Simulation summary

Calculations on orthorhombic ordered Hf0.5Ti0.5O2 [P21212] (evaluated at temperature T = 600 K) with r²SCAN yield a median phonon MFP for thermal transport of 14 nm, a v_median of heat-carrying phonons of 2.9 km/s and a median τ of heat-carrying phonons of 3.7 ps.
Calculations on the (0001) surface plane of EuGe2-type calcium disilicide [P-3m1] (top layer Ca, then Si) with r²SCAN yield a work function of 3.5 eV.
With r²SCAN, we obtain for monoclinic GaAlLi2I8 [C2] a lowest q = 0 optical phonon frequency ν_opt (minus sign if imaginary) of 23.76 cm-1, an ε_∞ (isotropic average) of 3.339 and a n_∞ (orientational average) of 1.827.
Calculations on BaNiO2 [Cmcm] with HSE yield a clamped-ion dielectric permittivity ε(∞) of 4.15, a real part of the refractive index of 2.04, a n_max − n_min of 0.251, a reflectivity below the band gap of 0.117 and an electronic polarizability α_e of 7.68 Å³ per formula unit.
With r²SCAN, we obtain for BaSr3Bi4O12 [P1] a ΔE_hull of 6 meV atom⁻¹, a cohesive energy of the solid of 4.52 eV/atom, a D_calc of 7.51 g cm⁻³ and a formation energy with SOC of -1.892 eV/atom.
Calculations on BiVO4 [Pbcn] with r²SCAN yield an rms displacement of O along the a axis at 298 K of 0.104 Å, a square root of the b-axis mean-square displacement of O at 298 K of 0.105 Å and an rms thermal displacement of O atoms parallel to c at 298 K of 0.104 Å.
With r²SCAN, we obtain for tetragonal SnCu2Pd2 [I4mm] (constrained to the Au2Cu2Sn lattice) an average nearest-neighbor distance of 2.678 Å and a mean distance between the Pd site and its first-shell neighbors of 2.896 Å.
Calculations on tetragonal Al2Ir2FeHf2Mg [P-4m2] with r²SCAN yield an abs(C_Q) for Al of 0.675 MHz and a max. NQR freq. (Al) of 0.203 MHz.